First-principles data

Co3Eu2O8 in #12; r2SCAN+U; net magnetization: 0.00 Bohr magnetons per atom
HgKSbTe3 in #31; r²SCAN; net magnetization: 0.00 Bohr magnetons per atom
Co3Mn5B8 in #8; r²SCAN; net magnetization: 0.70 Bohr magnetons per atom
In2NbZr2Ca in #123; PBEsol; net magnetization: 0.00 Bohr magnetons per atom
Pd5RhFe4 in #12; r²SCAN; net magnetization: 1.58 Bohr magnetons per atom
Hf5Zr2N2 in C2/m; r²SCAN; net magnetization: 0.00 Bohr magnetons per atom
In4HgGe4Si5As6 in #31; r²SCAN; net magnetization: 0.00 Bohr magnetons per atom
GaNaTe2 in #140; r²SCAN; net magnetization: 0.00 Bohr magnetons per atom
ReNa3F8 in #139; r²SCAN; net magnetization: 0.00 Bohr magnetons per atom
IrPt7O15F in #145; B3LYP; net magnetization: 0.00 Bohr magnetons per atom
Ga2Pt3Er in #194; r²SCAN (remark: 4f moments left out); net magnetization: 0.00 Bohr magnetons per atom
YAlAs2 in Pnma; r2SCAN+rVV10; net magnetization: 0.00 Bohr magnetons per atom